First-principles data

[DFT (r2SCAN)] Y2Ir3Pd2B4 (Fmmm): electric field gradient V_zz at B = 1.39 ×10²¹ V/m², η_Q(B) = 0.65, magnitude of e²qQ/h at the B site = 1.36 MHz, highest pure quadrupole resonance frequency of boron = 0.728 MHz
[r²SCAN shifted to the HSE06 gap] K3Cu2MgCl9 (P-3m1): n(0) = 2.77, high-frequency dielectric constant = 7.68, real refractive index (589 nm) = 0.72, long-wavelength refractive-index anisotropy = 0.604, optical birefringence at 589 nm = 1.202, absorption threshold for vertical transitions at α = 1 μm⁻¹ = 1.07 eV
[DFT (r2SCAN)] Be2TeS (I-42d): highest longitudinal piezoelectric constant e = 0.31 C/m2, longitudinal d_max = 2.3 pC/N, maximum shear piezoelectric response d_shear = 4.0 pC/N, absolute value of the hydrostatic piezoelectric modulus d_h = 0.0 pC/N, longitudinal piezoelectric g constant maximised over direction = 31.8 mV m/N, square of the maximum thickness-mode electromechanical coupling factor = 0.8 %
[r²SCAN and r²SCAN+rVV10] TaOI2 (C2/m): frequency of the highest polar LO mode = 734 cm^-1
[BEEF-vdW] AuCrO2 (R-3m) (remark: not the ground state): highest spin moment of any atom = 2.863 μ_B
[r²SCAN+D3(BJ)] H2GaBr5 (P1): softest optical mode frequency at q = 0 (negative if unstable) = 32.01 cm^-1
[DFT (r2SCAN)] Ti5Te (Cmmm): C11 = 130 GPa, C12 = 75.2 GPa, C13 = 120 GPa, C22 = 183 GPa, C23 = 65.1 GPa, C33 = 133 GPa
[r²SCAN+rVV10] CuSiO3 (copper metasilicate) (Pmma): Cu 3d PDOS per atom integrated over occupied states = 9.2, occupied Cu 3d band center relative to the valence band maximum = -2.04 eV, Si 3p PDOS per atom integrated over occupied states = 0.9, occupied Si 3p band center relative to the valence band maximum = -5.92 eV, O 2p PDOS per atom integrated over occupied states = 5.2, occupied O 2p band center relative to the valence band maximum = -4.27 eV